DFT results

compound, space group, theory, result
GaAlNSb, "P3m1, #156", DFT (r2SCAN), conventional cell volume 76.52 Å³; number of formula units Z 1
Fr2LiCmI6, "Fm-3m, #225", r²SCAN+rVV10, conventional cell volume 1721 Å³; number of atoms in the cell 40
Hg4ZnSeTe4, "I-4, #82", DFT (r2SCAN), conventional cell volume 656.2 Å³; number of formula units Z 2
CsRbK2PdPtTe4, "P1, #1", hybrid DFT (HSE06), conventional cell volume (10 atoms) 354.1 Å³
Rb2Au2HfS4, C222, hybrid DFT (HSE06), conventional cell volume 492.7 Å³; number of formula units Z 2
PdCoPt3Ni3, "Pmm2, #25", PET-OMat-S (machine-learned potential), conventional cell volume 106.8 Å³; number of formula units Z 1; volume per atom 13.35 Å³
Au, Fm-3m, DFT-PBEsol, conventional cell volume 67.90 Å³; number of atoms in the cell 4
AlVSe4, P2/m, PBE+D3(BJ), conventional cell volume 121.3 Å³; number of atoms in the cell 6
B4NP2As, "Pmm2, #25", hybrid DFT (HSE06), conventional cell volume (Z = 1) 84.16 Å³
Ba3Yb2O5Cl2, "I4/mmm, #139", r²SCAN+rVV10, conventional cell volume 464.9 Å³; number of formula units Z 2; volume per atom 19.37 Å³
TlNaI2, P4/mmm, revPBE, conventional cell volume 155.7 Å³; number of formula units Z 1; volume per atom 38.93 Å³
RuIr2Ge, Fm-3m, DFT (LDA), conventional cell volume 225.9 Å³; number of formula units Z 4
HgNp2Cl6, "C2/m, #12", r²SCAN+rVV10, conventional cell volume (18 atoms) 585.5 Å³
MnCuGaAl, "Pmmm, #47", DFT (r2SCAN), conventional cell volume (Z = 1) 53.48 Å³; volume per atom 13.37 Å³
HfTiSi4, "F222, #22", optB88-vdW, conventional cell volume 371.4 Å³; number of formula units Z 4
Ge2Te3, "P-31m, #162", DFT (LDA), conventional cell volume 277.9 Å³; number of formula units Z 2; volume per atom 27.79 Å³